- H4NiO2F2 (space group C2/m): r2SCAN+rVV10 V/N 7.7 Å³/atom
- PbTiO3 (space group P21/m): r2SCAN+rVV10 average Pb Bader charge 1.37 e, average Ti Bader charge 2.29 e, average O Bader charge -1.22 e
- LaMg2AuIn (space group I4mm): r²SCAN (ρλ)_max (worst transport axis) 17.7 ×10⁻¹⁶ Ω m²
- MoP (10-11) (P-6m2) deposited on BN (110) (F-43m): r2SCAN+rVV10 minimum interfacial distance 1.85 angstrom, interface dipole barrier -1.25 eV
- NbV4In (space group F-43m): r²SCAN real permittivity ε′ at 633 nm -2.4, imaginary part of the relative permittivity at 633 nm 25
- BaSiN2 (space group Cmce), O_N, frac. coords [0, 0.1, 0.42], Wyckoff symbol 8f: r2SCAN with HSE06 band edges trap level E_t − E_v (1+/1-) 3.18 eV, trap depth E_c − E_t (1+/1-) 0.94 eV
- In4HfO8 (space group C2/m): MACE-MPA-0 (machine-learned potential) lowest zone-center optical phonon frequency (negative if imaginary) 58.80 cm⁻¹
- Si2N2O (110)–Pt3Sn (111) interface: r2SCAN+rVV10 (remark: this method failed its lab check) ideal work of separation (W_sep) 1.99 J/m^2, work of adhesion (limited to the metal's work of cohesion) 1.99 J/m^2